Mg8Ag2Al [Imm2] was studied in DFT-r2SCAN, where its width of hyperbolic range equals 0.00 eV and its mean interband ε2 from 800 to 2500 nm equals 62.

Sr4CaMg2 [R-3m] was studied in DFT-r2SCAN, where its width of hyperbolic range equals 0.00 eV and its mean interband ε2 from 800 to 2500 nm equals 27.

Within r2SCAN+rVV10, La6As3Se2S [C2/m] is found to have a width of hyperbolic range of 0.00 eV and a mean interband ε2 from 800 to 2500 nm of 0.53.

Within DFT-r2SCAN, EuSi2 [P6/mmm] is found to have a width of hyperbolic range of 0.00 eV and a mean interband ε2 from 800 to 2500 nm of 52.

Hf3Au2In3 [P-62m] was studied in DFT-r2SCAN, where its width of hyperbolic range equals 0.00 eV and its mean interband ε2 from 800 to 2500 nm equals 43.

Within DFT-r2SCAN, MnCuAu [I4mm] is found to have a width of hyperbolic range of 0.00 eV and a mean interband ε2 from 800 to 2500 nm of 13.

Sr2SnGeN [P21/m] was studied in r2SCAN+rVV10, where its width of hyperbolic range equals 0.42 eV and its mean interband ε2 from 800 to 2500 nm equals 5.1.

Within DFT-r2SCAN, Y2Au3Zn2 [Cmcm] is found to have a width of hyperbolic range of 0.00 eV and a mean interband ε2 from 800 to 2500 nm of 53.

YNi2Ge [R-3m] was studied in DFT-r2SCAN, where its width of hyperbolic range equals 0.00 eV and its mean interband ε2 from 800 to 2500 nm equals 20.

MgZr2Rh3 [P4/mmm] was studied in DFT-r2SCAN, where its width of hyperbolic range equals 0.00 eV and its mean interband ε2 from 800 to 2500 nm equals 34.

InSn4Bi [C2/m] was studied in DFT-r2SCAN, where its width of hyperbolic range equals 0.00 eV and its mean interband ε2 from 800 to 2500 nm equals 95.

Within DFT-r2SCAN, NiIrSi [Pnma] is found to have a width of hyperbolic range of 0.00 eV and a mean interband ε2 from 800 to 2500 nm of 41.

Within DFT-r2SCAN, Ca4PtAg3 [Pm] is found to have a width of hyperbolic range of 0.00 eV and a mean interband ε2 from 800 to 2500 nm of 30.

Within DFT-r2SCAN, YMg5Ag2 [Immm] is found to have a width of hyperbolic range of 0.00 eV and a mean interband ε2 from 800 to 2500 nm of 41.

CaGeAs [P4/nmm] was studied in DFT-r2SCAN, where its width of hyperbolic range equals 0.34 eV and its mean interband ε2 from 800 to 2500 nm equals 3.0.

Within DFT-r2SCAN, La2NiPd [Amm2] is found to have a width of hyperbolic range of 0.00 eV and a mean interband ε2 from 800 to 2500 nm of 23.

Within DFT-r2SCAN, ordered Ba0.75Sr0.25Mg2 [P3m1] is found to have a width of hyperbolic range of 0.00 eV and a mean interband ε2 from 800 to 2500 nm of 45.

SrRhPdSn2 [I-4m2] was studied in DFT-r2SCAN, where its width of hyperbolic range equals 0.00 eV and its mean interband ε2 from 800 to 2500 nm equals 23.

Sr2Ni5Sn4 [C2/m] was studied in DFT-r2SCAN, where its width of hyperbolic range equals 0.00 eV and its mean interband ε2 from 800 to 2500 nm equals 30.

Ba2Cu2Ga [Immm] was studied in DFT-r2SCAN, where its width of hyperbolic range equals 0.00 eV and its mean interband ε2 from 800 to 2500 nm equals 29.

Y6Ni2Cu [Immm] was studied in DFT-r2SCAN, where its width of hyperbolic range equals 0.00 eV and its mean interband ε2 from 800 to 2500 nm equals 39.

SrIrIn3 [P21/m] was studied in DFT-r2SCAN, where its width of hyperbolic range equals 0.00 eV and its mean interband ε2 from 800 to 2500 nm equals 38.

CaLa2Cu3 [P4/mmm] was studied in DFT-r2SCAN, where its width of hyperbolic range equals 0.00 eV and its mean interband ε2 from 800 to 2500 nm equals 30.

Within DFT-r2SCAN, SrCa2Pd8Pt [R-3m] is found to have a width of hyperbolic range of 0.00 eV and a mean interband ε2 from 800 to 2500 nm of 43.